Computed values

linear response in r²SCAN run on Ra6IrPt in R3 finished: electron-phonon coupling λ in r2SCAN = 0.18